DFT results

* AgHgSeF in Pmma: MPB, on r2SCAN with the gap of HSE06 smallest distance between the centers of two waveguides for 1550 nm light 1533 nm